According to DFT-r2SCAN, HoIn<sub>5</sub>Rh [#123] has a highest phonon energy ħω_max of 24 meV.

According to HISS, the (100) surface of UO3 [P212121] (10.4 Å film) has a theoretical E<sub>gap</sub> of 4.63 eV. Experimentally, bulk UO3 (phase not stated) has a band gap of 2.3 eV.

At the DFT-HSE06 level, BIn<sub>3</sub>N<sub>4</sub> [#166] (6 GPa) shows a theoretical direct band gap of 1.639 eV.

According to DFT-r2SCAN, Ag<sub>2</sub>AlZn<sub>4</sub> [#166] has an ε<sub>2</sub>^inter(0.5 eV) of 128, an ε<sub>2</sub>^inter(0.75 eV) of 144, an ε<sub>2</sub>^inter(1 eV) of 105, an ε<sub>2</sub>^inter(1.25 eV) of 62, an ε<sub>2</sub>^inter(1.5 eV) of 33 and an ε<sub>2</sub>^inter(2 eV) of 16.

According to DD-r²SCANH with spin-orbit coupling, Ag<sub>3</sub>CuI<sub>4</sub> [#215] has a DD-r²SCANH direct–fundamental gap difference E<sub>g</sub>,dir − E<sub>g</sub> of 0.00 eV.

At the r²SCAN with spin–orbit coupling level, n-type conduction in ringwoodite (Mg<sub>2</sub>O<sub>4</sub>Si) shows a S (600 K, doping 1e+18 cm⁻³) of -467 μV K⁻¹, a S (600 K, doping 1e+19 cm⁻³) of -272 μV K⁻¹ and a S (600 K, doping 1e+20 cm⁻³) of -106 μV K⁻¹.

According to DFT-r2SCAN, Ca<sub>6</sub>SrZn<sub>2</sub> [#12] has an elastic shear modulus of 12.8 GPa, a Young's modulus of 31.9 GPa, a Poisson's ratio ν of 0.24, a density of 2.36 g/cm3, a bulk modulus −V(∂P/∂V) of 20.8 GPa and a universal anisotropy index (5G_V/G<sub>R</sub> + K<sub>V</sub>/K<sub>R</sub> − 6) of 0.29.

According to sX-LDA, antifluorite ORb<sub>2</sub> has a theoretical E<sub>gap</sub> of 2.28 eV.